At the DFT-HSE06 level, the (O_N–Ge_Si) defect complex in beta-Si₃N₄ (P6₃/m, No. 176) (remark: the host may rearrange around O_N(-1)) shows a pair binding energy (Ge_Si⁰ + O_N⁻ → (Ge_Si-O_N)⁻, > 0 is attractive) of 2.01 eV.
According to r2SCAN with HSE06 band edges, Tiᵢ in gallium nitride (GaN) (remark: further charges may be stable) has a charge-state transition level (2+/+) referenced to the VBM of 3.03 eV and a charge-state transition level (2+/+) under the CBM of 0.17 eV.
According to DFT-HSE06, orthorhombic yttrium tantalum selenide (Y₃TaSe₇) (Cmcm, No. 63) (remark: doubtful: it includes the strain energy of another functional's geometry) has a formation enthalpy of -1.6 eV/atom.
At the DFT (LDA) level, orthorhombic Cs₂Li₄Br₃Cl₃ (I222, No. 23) shows an atomic volume of 25 Å^3/atom.